Simulation summary

amorphous Te–O (33.3 at.% Te and 66.7 at.% O), interstitial F atom (F_{i}), avg. over sites | r2SCAN meta-GGA (remark: the same calculation in HSE06 failed its lab check; a learned potential made the glass) | acceptor ionization energy (0/-1) 0.37 eV
cubic AlIn7P8 [#216], interstitial P (P_{i}) | HSE06 hybrid DFT | acceptor ionization energy (0/-1) 1.38 eV | (0/-1) CTL below the CBM 0.32 eV
orthorhombic Al4BaO7 [#31], Cl incorporated on the O sublattice (Cl_{O}), Wyckoff 4b, (x, y, z) = (0.13, 0.73, 0.83) | r²SCAN with HSE06 band edges | (+1/-1) CTL above the VBM 5.72 eV | (+1/-1) CTL below the CBM 0.34 eV
K4BeP2 [R-3m], O on P's site | r²SCAN+rVV10 with HSE06 band edges | (+1/0) CTL above the VBM 1.52 eV | donor ionization energy (+1/0) 0.36 eV
triclinic Al4Y4O11 [#1], O vacancy (V_{O}), Wyckoff position 1a (0.22, 0.84, 0.71) | r²SCAN with HSE06 band edges (remark: The perfect crystal gains by a distortion that a defect or a carrier set off in another calculation, so it is probably unstable at 0 K, and these numbers are for the undistorted form) | (+1/0) CTL above the VBM 0.49 eV | donor ionization energy (+1/0) 2.28 eV | acceptor ionization energy (0/-1) 2.08 eV | (0/-1) CTL below the CBM 0.69 eV | (-1/-2) CTL above the VBM 2.46 eV | (-1/-2) CTL below the CBM 0.30 eV
ABW-type AlRbSiO4, Mn incorporated on the Al sublattice (Mn_{Al}) | r²SCAN with HSE06 band edges | (+2/+1) CTL above the VBM 0.84 eV | (+2/+1) CTL below the CBM 5.41 eV | (+1/0) CTL above the VBM 1.86 eV | donor ionization energy (+1/0) 4.39 eV | acceptor ionization energy (0/-1) 3.66 eV | (0/-1) CTL below the CBM 2.59 eV
sinoite (disilicon dinitride oxide), vacancy-C pair (V_{N}–C_{N}) | r2SCAN meta-GGA (remark: C_N–v_N(+1) can rearrange into a lower defect; C_N–v_N(0) can rearrange into a lower defect; C_N–v_N can rearrange into a lower defect) | (+1/0) CTL above the VBM 0.98 eV
Cs2TeI6 [Fm-3m], Sr on Cs's site | r²SCAN+rVV10 with HSE06 band edges (remark: further charges may be stable) | (+1/0) CTL above the VBM 1.40 eV | donor ionization energy (+1/0) 0.37 eV
Cu2HgGeSe2S2 [C2], Pm on Hg's site | r²SCAN with HSE06 band edges (remark: 4f levels left out) | (+1/0) CTL above the VBM 0.75 eV | donor ionization energy (+1/0) 0.01 eV
amorphous Al2O3, La on Al's site, mean over sites | r2SCAN meta-GGA (remark: the same calculation in HSE06 failed its lab check; a learned potential made the glass) | (+1/0) CTL above the VBM -0.17 eV | acceptor ionization energy (0/-1) 4.62 eV
orthorhombic MgSrGe [#62], interstitial Mg (Mg_{i}) | HSE06 hybrid DFT (remark: further charges may be stable) | (+2/+1) CTL above the VBM 0.37 eV | (+2/+1) CTL below the CBM 0.02 eV | (+1/0) CTL above the VBM 0.39 eV | donor ionization energy (+1/0) 0.00 eV
orthorhombic LaV2O9I [#57], F incorporated on the O sublattice (F_{O}), Wyckoff position 4d (0.48, 1.0, 0.25) | r²SCAN with HSE06 band edges | (+1/0) CTL above the VBM 3.00 eV | donor ionization energy (+1/0) 0.95 eV | acceptor ionization energy (0/-1) 3.09 eV | (0/-1) CTL below the CBM 0.86 eV